Computed values

compound, space group, theory, lowest optical phonon at the zone centre (negative if imaginary) [cm⁻¹]
CaAl2O4 (calcium monoaluminate), "Fd-3m, cubic", SevenNet-l3i5+D3(BJ) (machine-learned potential), 213.7
La3As2Bi, "P-3m1, trigonal", HSE06, 69.34
BaCa6, R-3, PET-OMat-S (machine-learned potential), 35.33
SiGe9, "I-4m2, tetragonal", r²SCAN, 66.59